Formula & Space group & Method & Result \\
\hline
LiVCl3 & C2/m, no. 12 & r²SCAN+U & volume of the conventional unit cell (20 atoms) 424.4 Å³ \\
Sc2BiAlO6 & P-6m2, no. 187 & PBEsol & volume of the conventional unit cell (Z = 1) 127.9 Å³ \\
Ba4HF3Cl4 & I-42m, no. 121 & PBE & volume of the conventional unit cell (24 atoms) 577.9 Å³ \\
Nb3N & P-6m2, no. 187 & HSE06 & volume of the conventional unit cell 58.92 Å³; number of formula units Z 1 \\